DFT results

r2SCAN run on Tl4UO5 (I4/m) finished: unit cell volume = 393.4 Å³, number of atoms in the cell = 20, volume per atom = 19.67 Å³
r2SCAN run on Ti6In2N (Fm-3m) finished: unit cell volume (Z = 4) = 579.9 Å³
r²SCANh run on RbLiHfO3 (C2/m) finished: unit cell volume (24 atoms) = 373.0 Å³, volume per atom = 15.54 Å³
MS2 run on LiNbS3 (R3c) finished: unit cell volume (hexagonal axes) = 579.0 Å³, number of formula units Z = 6
r2SCAN run on rock-salt CsF finished: unit cell volume (Z = 4) = 217.1 Å³, volume per atom = 27.14 Å³
MACE-MPA-0 (machine-learned potential) run on MgCu2O4 (R3m) finished: unit cell volume (hexagonal axes, 42 atoms) = 443.0 Å³, volume per atom = 10.55 Å³
r²SCAN+D3 run on sulvanite Cu3NbS4 finished: unit cell volume = 160.1 Å³, number of atoms in the cell = 8
r2SCAN run on HfZrTi2P2 (I4mm) finished: unit cell volume = 195.0 Å³, number of formula units Z = 2